With PET-MAD-S 1.6 (machine-learned potential), we obtain for trigonal CdHgZnS3 (P3m1) a volume of the conventional unit cell of 141.5 Å³ and a number of formula units Z of 1.

With DFT-LDA, we obtain for rhombohedral Hf2NbSe6 (R-3) a volume of the conventional unit cell (hexagonal axes) of 593.7 Å³, a number of formula units Z of 3 and a volume per atom of 21.99 Å³.

Calculations on YTiSi (P4/nmm) with r2SCAN+D4 yield a volume of the conventional unit cell of 123.2 Å³ and a number of formula units Z of 2.

With DFT (PBE), we obtain for cubic tungsten monoboride (P2_13) a volume of the conventional unit cell of 91.36 Å³ and a number of formula units Z of 4.

Calculations on orthorhombic calcium acetylide (Cmcm) with DFT (r2SCAN) yield a volume of the conventional unit cell (12 atoms) of 154.2 Å³ and a volume per atom of 12.85 Å³.

Calculations on Sr2InBi5 (Cmmm) with rVV10 yield a volume of the conventional unit cell (Z = 2) of 525.0 Å³.

Calculations on kagome iron monogermanide with DFT (PBE) yield a volume of the conventional unit cell of 86.77 Å³ and a number of atoms in the cell of 6.

Calculations on hexagonal rubidium dichloroiodate (P6_3/mmc) with hybrid DFT (HSE06) yield a volume of the conventional unit cell (Z = 2) of 383.5 Å³.